Computed values

## orthorhombic FeHoO3
r2SCAN+U results
second-order elastic constant C11: 345 GPa
second-order elastic constant C12: 151 GPa
second-order elastic constant C13: 149 GPa
second-order elastic constant C22: 282 GPa
second-order elastic constant C23: 129 GPa
second-order elastic constant C33: 313 GPa

## GdNaO4Ti (space group Pbcm)
r²SCAN results
second-order elastic constant C11: 153 GPa
second-order elastic constant C12: 102 GPa
second-order elastic constant C13: 94.3 GPa
second-order elastic constant C22: 189 GPa
second-order elastic constant C23: 60.0 GPa
second-order elastic constant C33: 209 GPa

## C10H15NO2S (space group P21)
r2SCAN+rVV10 results
second-order elastic constant C46: 0.1 GPa

## CaCuGa2Ni (space group I-4m2)
r²SCAN results
second-order elastic constant C11: 130 GPa
second-order elastic constant C12: 31.7 GPa
second-order elastic constant C13: 76.2 GPa
second-order elastic constant C33: 105 GPa
second-order elastic constant C44: 16.5 GPa
second-order elastic constant C66: 22.2 GPa

## Al11Ba3 (space group Immm)
r²SCAN results
second-order elastic constant C11: 97.8 GPa
second-order elastic constant C12: 33.8 GPa
second-order elastic constant C13: 28.6 GPa
second-order elastic constant C22: 73.8 GPa
second-order elastic constant C23: 32.9 GPa
second-order elastic constant C33: 83.6 GPa

## F5O2Sn (space group C2)
r2SCAN+rVV10 and HSE06 results
second-order elastic constant C46: -0.1 GPa

## AlRh2Zr (space group I4/mmm)
r²SCAN results
second-order elastic constant C11: 261 GPa
second-order elastic constant C12: 163 GPa
second-order elastic constant C13: 162 GPa
second-order elastic constant C33: 264 GPa
second-order elastic constant C44: 89.3 GPa
second-order elastic constant C66: 129 GPa

## Cu2FeSc8 (space group C2/m)
r²SCAN results
second-order elastic constant C11: 109 GPa
second-order elastic constant C12: 44.6 GPa
second-order elastic constant C13: 52.3 GPa
second-order elastic constant C22: 127 GPa
second-order elastic constant C23: 46.1 GPa
second-order elastic constant C33: 115 GPa

## Ge3Mg2O8 (space group C2/m)
r²SCAN results
second-order elastic constant C11: 250 GPa
second-order elastic constant C12: 61.1 GPa
second-order elastic constant C13: 104 GPa
second-order elastic constant C22: 366 GPa
second-order elastic constant C23: 114 GPa
second-order elastic constant C33: 307 GPa

## Hf4IrCu (space group P4/mmm)
r²SCAN results
second-order elastic constant C11: 220 GPa
second-order elastic constant C12: 112 GPa
second-order elastic constant C13: 116 GPa
second-order elastic constant C33: 193 GPa
second-order elastic constant C44: 79.3 GPa
second-order elastic constant C66: 65.5 GPa

## Bi7O5F11 (space group C2)
r²SCAN results
second-order elastic constant C46: 0.4 GPa

## Fe3PtAs8 (space group P2/m)
r²SCAN results
second-order elastic constant C44: 71.9 GPa
second-order elastic constant C55: 128 GPa
second-order elastic constant C66: 122 GPa
second-order elastic constant C15: -11.0 GPa
second-order elastic constant C25: -13.4 GPa
second-order elastic constant C35: 9.9 GPa

## Ba6P2Pt (space group C2/m)
r2SCAN+rVV10 results
second-order elastic constant C11: 18.8 GPa
second-order elastic constant C12: 9.1 GPa
second-order elastic constant C13: 14.3 GPa
second-order elastic constant C22: 33.6 GPa
second-order elastic constant C23: 8.3 GPa
second-order elastic constant C33: 20.8 GPa

## Ca5SrZn6 (space group Cmmm)
r²SCAN results
second-order elastic constant C11: 72.7 GPa
second-order elastic constant C12: 8.5 GPa
second-order elastic constant C13: 23.5 GPa
second-order elastic constant C22: 71.4 GPa
second-order elastic constant C23: 24.7 GPa
second-order elastic constant C33: 56.4 GPa

## HNaO7P2Zn (space group P-1)
r²SCAN results
second-order elastic constant C11: 128 GPa
second-order elastic constant C12: 59.1 GPa
second-order elastic constant C13: 38.8 GPa
second-order elastic constant C22: 113 GPa
second-order elastic constant C23: 26.8 GPa
second-order elastic constant C33: 112 GPa

## As2CaMgSr (space group Cmc21)
r2SCAN+rVV10 and r2SCAN results
second-order elastic constant C44: 29.6 GPa
second-order elastic constant C55: 39.6 GPa
second-order elastic constant C66: 44.8 GPa

## TlYIn2Br6 (space group R3)
r2SCAN+rVV10 results
second-order elastic constant C11: 28.3 GPa
second-order elastic constant C12: 21.6 GPa
second-order elastic constant C13: 9.6 GPa
second-order elastic constant C33: 8.3 GPa
second-order elastic constant C44: 5.0 GPa
second-order elastic constant C14: -2.0 GPa

## hexagonal La2O2S
r²SCAN results
second-order elastic constant C11: 169 GPa
second-order elastic constant C12: 76.6 GPa
second-order elastic constant C13: 71.1 GPa
second-order elastic constant C33: 165 GPa
second-order elastic constant C44: 62.8 GPa
second-order elastic constant C14: -2.7 GPa

## CoNi3Ga4 (space group I4/mmm)
r²SCAN results
second-order elastic constant C11: 285 GPa
second-order elastic constant C12: 78.2 GPa
second-order elastic constant C13: 151 GPa
second-order elastic constant C33: 219 GPa
second-order elastic constant C44: 101 GPa
second-order elastic constant C66: 33.4 GPa

## Rh2Sc3Sn (space group P4/mmm)
r²SCAN results
second-order elastic constant C11: 217 GPa
second-order elastic constant C12: 42.3 GPa
second-order elastic constant C13: 74.9 GPa
second-order elastic constant C33: 156 GPa
second-order elastic constant C44: 38.6 GPa
second-order elastic constant C66: 31.5 GPa

## Nb2Ni3Si (space group R-3m)
r²SCAN results
second-order elastic constant C11: 388 GPa
second-order elastic constant C12: 132 GPa
second-order elastic constant C13: 143 GPa
second-order elastic constant C33: 404 GPa
second-order elastic constant C44: 117 GPa
second-order elastic constant C14: -4.3 GPa

## CuPt-ordered InGaAs2 (space group R3m)
r2SCAN+rVV10 results
second-order elastic constant C11: 117 GPa
second-order elastic constant C12: 40.2 GPa
second-order elastic constant C13: 35.5 GPa
second-order elastic constant C33: 133 GPa
second-order elastic constant C44: 31.6 GPa
second-order elastic constant C14: -10.5 GPa

## GePt8Si2 (space group C2/m)
r²SCAN results
second-order elastic constant C11: 266 GPa
second-order elastic constant C12: 186 GPa
second-order elastic constant C13: 171 GPa
second-order elastic constant C22: 294 GPa
second-order elastic constant C23: 144 GPa
second-order elastic constant C33: 314 GPa

## weberite-type Ba2O7U2
r2SCAN+U results
second-order elastic constant C44: 58.2 GPa
second-order elastic constant C55: 44.1 GPa
second-order elastic constant C66: 67.4 GPa

## F16Ge7 (space group Cc)
r2SCAN+rVV10 results
second-order elastic constant C44: 16.1 GPa
second-order elastic constant C55: 17.1 GPa
second-order elastic constant C66: 9.9 GPa
second-order elastic constant C15: -2.6 GPa
second-order elastic constant C25: -0.5 GPa
second-order elastic constant C35: 2.0 GPa

## Au5Cu4Zn4 (space group I4/m)
r²SCAN results
second-order elastic constant C16: 0.2 GPa

## NbOBr2 (space group C2)
r2SCAN+rVV10 and r2SCAN results
second-order elastic constant C46: -3.1 GPa

## Al8Co4Hf (space group I4/mmm)
r²SCAN results
second-order elastic constant C11: 335 GPa
second-order elastic constant C12: 81.5 GPa
second-order elastic constant C13: 65.7 GPa
second-order elastic constant C33: 324 GPa
second-order elastic constant C44: 81.8 GPa
second-order elastic constant C66: 101 GPa

## FeHf2Si (space group Cmcm)
r²SCAN results
second-order elastic constant C44: 94.1 GPa
second-order elastic constant C55: 123 GPa
second-order elastic constant C66: 78.9 GPa

## CuInZrSe3 (space group Cmcm)
r²SCAN results
second-order elastic constant C44: 5.9 GPa
second-order elastic constant C55: 29.0 GPa
second-order elastic constant C66: 22.9 GPa

## Mn2Pt3Ta (space group P4/mmm)
r²SCAN results
second-order elastic constant C11: 366 GPa
second-order elastic constant C12: 79.6 GPa
second-order elastic constant C13: 150 GPa
second-order elastic constant C33: 320 GPa
second-order elastic constant C44: 126 GPa
second-order elastic constant C66: 63.6 GPa

## tetragonal Na3PS4 (space group P-421c)
r²SCAN results
second-order elastic constant C11: 52.4 GPa
second-order elastic constant C12: 11.0 GPa
second-order elastic constant C13: 17.6 GPa
second-order elastic constant C33: 42.8 GPa
second-order elastic constant C44: 1.1 GPa
second-order elastic constant C66: 13.4 GPa